Computed values

Ni4CuZn3 [P4/mmm] by r2SCAN => density ρ 9.02 g/cm³, energy relative to competing phases 12 meV atom⁻¹, atomisation energy per atom 3.54 eV/atom, DOS at the Fermi level 0.35 per eV per atom
La18Mn8GaSb36 [C2] by r2SCAN => density ρ 6.58 g/cm³, energy relative to competing phases 30 meV atom⁻¹, atomisation energy per atom 3.95 eV/atom, DOS at the Fermi level 0.27 per eV per atom